| Crystal | Symmetry | Functional | Remark | Result |
|---|---|---|---|---|
| monoclinic Li2InMnSe4 | P2/m | DFT (r2SCAN) | - | volume of the conventional unit cell (8 atoms) 162.4 Å³ |
| hexagonal Cd4As2Se | P-6m2 | DFT (r2SCAN) | doubtful | volume of the conventional unit cell (7 atoms) 207.5 Å³ |